Computed values

At the r²SCAN level, ScHfPt<sub>4</sub>Ga<sub>2</sub> (P-6m2) shows an energy above the hull (EAH) of 11 meV per atom, a cohesive energy E<sub>c</sub> of 5.94 eV per atom, a density of states at the Fermi level of 0.45 per eV per atom, a Sommerfeld constant without mass enhancement of 8.56 mJ/(mol K²), a density ρ of 13.93 g/cm3 and a ΔH<sub>f</sub> (incl. SOC) of -1.075 eV per atom.

According to PBEsol+DMFT, Zr2Fe8SiGe3 (Amm2) has a Sommerfeld constant of 95.42 mJ/(mol K²).

According to PBEsol+DMFT, TiGe (P63/mmc) has a Sommerfeld constant of 2.024 mJ/(mol K²).

According to PBEsol+DMFT, a (110)-oriented surface of ScHfCoZn (P4mm) (4.5 Å slab) has a Sommerfeld constant of 7.708 mJ/(mol K²).

At the r²SCAN level, Ti<sub>4</sub>MoC<sub>4</sub>N (R-3m) shows an energy above the hull (EAH) of 57 meV per atom, a cohesive energy E<sub>c</sub> of 6.96 eV per atom, a density of states at the Fermi level of 0.34 per eV per atom, a Sommerfeld constant without mass enhancement of 7.9 mJ/(mol K²) and a density ρ of 5.79 g/cm3.

According to PBEsol+DMFT, Fe<sub>4</sub>CoPt<sub>3</sub> (P4/mmm) (fixed Fe<sub>4</sub>CoNi<sub>3</sub> cell) has a Sommerfeld constant of 73.152 mJ/(mol K²).

According to PBEsol+DMFT, TaTi<sub>2</sub>Ru<sub>3</sub> (P4/mmm) has a Sommerfeld constant of 8.352 mJ/(mol K²).

At the r²SCAN level, Y<sub>4</sub>AgZn<sub>3</sub> (P4/mmm) shows an energy above the hull (EAH) of 0.0 meV per atom, a cohesive energy E<sub>c</sub> of 3.34 eV per atom, a density of states at the Fermi level of 0.84 per eV per atom, a Sommerfeld constant without mass enhancement of 15.84 mJ/(mol K²) and a density ρ of 5.98 g/cm3.

At the r²SCAN level, V3Ru7 (Immm) shows an energy above the hull (EAH) of 110 meV per atom, a cohesive energy E<sub>c</sub> of 5.93 eV per atom, a density of states at the Fermi level of 0.85 per eV per atom, a Sommerfeld constant without mass enhancement of 20.1 mJ/(mol K²) and a density ρ of 10.62 g/cm3.

According to r²SCAN, IrGa<sub>2</sub>Al (Cmcm) has an energy above the hull (EAH) of 72 meV per atom, a cohesive energy E<sub>c</sub> of 4.57 eV per atom, a density of states at the Fermi level of 0.32 per eV per atom, a Sommerfeld constant without mass enhancement of 3.04 mJ/(mol K²), a density ρ of 9.35 g/cm3 and a ΔH<sub>f</sub> (incl. SOC) of -0.461 eV per atom.

According to PBEsol+DMFT, HfNb (Cmmm) has a Sommerfeld constant of 9.266 mJ/(mol K²).

Experiment gives CuCr2O4 (I41/amd) a heat capacity of 148.08 J/(mol K) (298 K). At the r2SCAN+U level, copper chromite (CuCr2O4) (I4<sub>1</sub>/amd) shows a heat capacity at 50 K and constant volume of 14.0 J/(mol K), a heat capacity at 100 K and constant volume of 41.3 J/(mol K), a heat capacity at 200 K and constant volume of 95.9 J/(mol K), a heat capacity at 298 K and constant volume of 128.8 J/(mol K), a heat capacity at 600 K and constant volume of 161.0 J/(mol K) and a heat capacity at 1000 K and constant volume of 169.4 J/(mol K).

According to r2SCAN+rVV10, Cs2Ag2TiS4 (P42/mcm) has a phonon entropy at 50 K of 67.5 J/(mol K), a phonon entropy at 100 K of 150.3 J/(mol K), a phonon entropy at 200 K of 270.0 J/(mol K), a phonon entropy at 298 K of 350.1 J/(mol K), a phonon entropy at 600 K of 500.4 J/(mol K) and a phonon entropy at 1000 K of 613.8 J/(mol K).

At the PBEsol+DMFT level, Ni<sub>2</sub>In (Cmcm) (uniaxial strain ∥ [100]: -1.5%) shows a Sommerfeld constant of 6.816 mJ/(mol K²).

Experimentally, Mn (I-43m) has a standard entropy of 32.01 J/(mol K) (298 K). According to r²SCAN, manganese (Mn) (I-43m) has a phonon entropy at 50 K of 2.4 J/(mol K), a phonon entropy at 100 K of 9.7 J/(mol K), a phonon entropy at 200 K of 22.8 J/(mol K), a phonon entropy at 298 K of 31.9 J/(mol K), a phonon entropy at 600 K of 48.7 J/(mol K) and a phonon entropy at 1000 K of 61.4 J/(mol K).

According to r²SCAN, PdAg5 (Immm) has an energy above the hull (EAH) of 80 meV per atom, a cohesive energy E<sub>c</sub> of 3.05 eV per atom, a density of states at the Fermi level of 0.26 per eV per atom, a Sommerfeld constant without mass enhancement of 3.66 mJ/(mol K²) and a density ρ of 10.41 g/cm3.